{"formula": "CeSi", "sg": "Pnma", "xc": "DFT (PBE)", "cell volume V (Z = 4) [Å³]": 186.2}
{"formula": "hexagonal Pb3CuLu5", "sg": "P63/mcm", "xc": "DFT (r2SCAN)", "cell volume (Z = 2) [Å³]": 450.5}
{"formula": "hexagonal PdNiSr2", "sg": "P63/mmc", "xc": "DFT (r2SCAN)", "unit cell volume (Z = 2) [Å³]": 249.7}
{"formula": "Zn5HgS6", "sg": "P3m1", "xc": "DFT (LDA)", "unit cell volume [Å³]": 232.4, "number of formula units Z": 1}
{"formula": "monoclinic Fe3LiF7", "sg": "C2/c", "xc": "PBE+U", "volume of the unit cell (Z = 4) [Å³]": 550.9}
{"formula": "Mo2SiO5", "sg": "I41/amd", "xc": "hybrid DFT (HSE06)", "cell volume V (32 atoms) [Å³]": 393.3}
{"formula": "orthorhombic Ag2ZrFr2Po4", "sg": "C222", "xc": "r2SCAN+rVV10", "unit cell volume (18 atoms) [Å³]": 704.5}
{"formula": "Lu3ZnN", "sg": "P4/mmm", "xc": "WC", "cell volume V (5 atoms) [Å³]": 92.01}
{"formula": "cubic ZnBa3O", "sg": "Pm-3m", "xc": "SevenNet-0 (machine-learned potential)", "volume of the unit cell [Å³]": 168.8, "number of atoms in the cell": 5, "volume per atom [Å³]": 33.75}
{"formula": "rhombohedral BiCsSTe", "sg": "R3m", "xc": "Hartree-Fock", "cell volume (hexagonal axes) [Å³]": 466.0, "number of atoms in the cell": 12}
{"formula": "tetragonal Sn9Te8", "sg": "P4/m", "xc": "r2SCAN+rVV10", "unit-cell volume [Å³]": 567.1, "number of formula units Z": 1, "volume per atom [Å³]": 33.36}
{"formula": "tetragonal SnNb2Ta", "sg": "P4/nmm", "xc": "r2SCAN+rVV10", "conventional cell volume (Z = 2) [Å³]": 151.2}